First-principles data

KPuGeO5 [C2/c] | r2SCAN | effective density of states for holes at T = 300 K 1.3e+20 cm^-3 | energy offset ΔE to the next same-spin valence band 0.29 eV | energy distance to the opposite-spin VBM 1.05 eV
CrBr3 [R-3] | r2SCAN+U+rVV10 | effective density of states for holes at T = 300 K 6.2e+20 cm^-3 | energy offset ΔE to the next same-spin valence band 0.00 eV | energy distance to the opposite-spin VBM 0.22 eV
BaSr3Mo4O12 [P4/nmm] | r2SCAN+U | effective density of states for holes at T = 300 K 1.1e+20 cm^-3 | energy offset ΔE to the next same-spin valence band 0.00 eV | energy distance to the opposite-spin VBM 0.02 eV
KPbTiCl6 [Cc] | r2SCAN+U+rVV10 | effective density of states for holes at T = 300 K 8e+20 cm^-3 | energy offset ΔE to the next same-spin valence band 0.00 eV | energy distance to the opposite-spin VBM 1.48 eV
AuNp(PO4)2 [P-1] | r2SCAN | effective density of states for holes at T = 300 K 2e+21 cm^-3 | energy offset ΔE to the next same-spin valence band 0.00 eV | energy distance to the opposite-spin VBM 0.02 eV
RbCuMnCl5 [C2/c] | r2SCAN+U+rVV10 | effective density of states for holes at T = 300 K 4.4e+19 cm^-3 | energy offset ΔE to the next same-spin valence band 0.29 eV | energy distance to the opposite-spin VBM 0.82 eV
Yb2CuGe4O12 [P-1] | r2SCAN | effective density of states for holes at T = 300 K 2e+20 cm^-3 | energy offset ΔE to the next same-spin valence band 0.24 eV | energy distance to the opposite-spin VBM 0.21 eV
ZnNiTiO(PO4)2 [Pnma] | r2SCAN+U | effective density of states for holes at T = 300 K 2.8e+20 cm^-3 | energy offset ΔE to the next same-spin valence band 0.00 eV | energy distance to the opposite-spin VBM 0.09 eV